Simulation summary

Task: estimate the r2SCAN+rVV10 with HSE06 band edges result for Nb on Ti's site in TiS2 [R-3m] (in the growth that favours it most).
Answer: formation energy with Fermi level at valence band top (charge +1) 0.06 eV and formation energy with Fermi level at valence band top (charge 0) 0.66 eV

Task: estimate the GGA-PBEsol result for In_{Sn} in a sheet of SnPt₂Se₆ (1 of 4 replaced).
Answer: work function 5.77 eV

Task: estimate the r2SCAN meta-GGA result for monoclinic Ag₂SO₃ [P2₁/c].
Answer: electrons per atom (filled shells, Ag 4d) 9.9, band centre from the valence band top (filled shells, Ag 4d) -2.44 eV, electrons per atom (filled shells, S 3p) 2.1, band centre from the valence band top (filled shells, S 3p) -6.74 eV, electrons per atom (filled shells, O 2p) 4.9 and band centre from the valence band top (filled shells, O 2p) -4.42 eV

Task: estimate the r2SCAN with HSE06 band edges result for F_{O} in delafossite CuScO₂ [R3̄m].
Answer: transition level above valence band (+1/0) 2.64 eV, transition level below conduction band (+1/0) 0.96 eV, transition level above valence band (0/-1) 2.66 eV and transition level below conduction band (0/-1) 0.94 eV